| crystal | space group | functional | formation energy [eV/atom] |
|---|---|---|---|
| CoWP | P21/m | r2SCAN | -0.35 |
| AuLi3O3 | P42/mnm | r2SCAN | -1.50 |
| ordered Hf0.5Ti0.5CoBi | Pm | r2SCAN | -0.29 |
| Cu6DyO8Cl | Fm-3m | r2SCAN | -1.29 |
| BeAg2GeS4 | I-4 | r2SCAN | -0.53 |
| ordered Ba1.5Sr0.5SiS4 | C2 | rev-vdW-DF2 | -1.75 |
| NpNiErO6 | P-31c | r²SCAN+U | -2.78 |
| CaMgVO4F | C2/c | r2SCAN | -3.21 |
| Mg2La3Ge4 | C2/m | r2SCAN | -0.77 |
| InBi4S7 | Cm | r²SCAN+rVV10 | -0.43 |
| Ru2Sr4O9 | P321 | r2SCAN | -2.32 |
| SnPd6La2B | R-3m | r2SCAN | -0.75 |
| Ir4ZnB3 | Pmmm | r2SCAN | -0.30 |
| DyHoCF2 | P3m1 | r2SCAN | -2.74 |
| Sc3Ge4 | Cmcm | r2SCAN | -0.74 |
| Ru4MgY5 | P4/mmm | r2SCAN | -0.30 |